- Ta2Re7 (space group P-3m1): MACE-MPA-0 (machine-learned potential) volume of the unit cell (Z = 1) 139.8 Å³
- CuPt-type InAlP2: GFN1-xTB (tight binding) volume of the unit cell (hexagonal axes, 12 atoms) 285.5 Å³, volume per atom 23.79 Å³
- pyrite-type OsS2 (space group Pa-3): RPBE volume of the unit cell (Z = 4) 184.3 Å³
- Ti3Si (space group Fm-3m): HSE volume of the unit cell 246.5 Å³, number of atoms in the cell 16
- elpasolite Cs2NaLuBr6 (space group Fm-3m): r2SCAN+rVV10 volume of the unit cell (Z = 4) 1376 Å³
- BaVAs2O8 (space group C2/m): PET-OMat-S (machine-learned potential) volume of the unit cell (Z = 2) 369.5 Å³, volume per atom 15.39 Å³
- CaBiTiO5 (space group P21/c): r²SCAN volume of the unit cell (Z = 4) 509.8 Å³, volume per atom 15.93 Å³
- Rb2TcBr2I4 (space group C2/m): GGA-PBEsol volume of the unit cell 625.8 Å³, number of formula units Z 2
- BeZnCd4Te6 (space group Cm): HSE volume of the unit cell (Z = 2) 759.1 Å³
- CdCoO3 (space group P4/mmm): GGA-PBEsol volume of the unit cell 51.20 Å³, number of atoms in the cell 5, volume per atom 10.24 Å³
- epsilon-TaN (space group P-62m): MACE-MPA-0 (machine-learned potential) volume of the unit cell 66.97 Å³, number of formula units Z 3, volume per atom 11.16 Å³
- Cs2NbO3F (space group Cmc21): r2SCAN+rVV10 volume of the unit cell 509.6 Å³, number of atoms in the cell 28
- WIr3O8 (space group R-3): PET-MAD-S 1.6 (machine-learned potential) volume of the unit cell (hexagonal axes, Z = 3) 357.6 Å³
- MgYRh (space group Pnma): r2SCAN+SOC volume of the unit cell (Z = 4) 246.7 Å³
- InGa2AlAs2P2 (space group P2): vdW-DF3-opt1 volume of the unit cell (8 atoms) 183.0 Å³
- RbCdBr3 (space group Pm-3m): MACE-MPA-0 (machine-learned potential) volume of the unit cell 176.2 Å³, number of atoms in the cell 5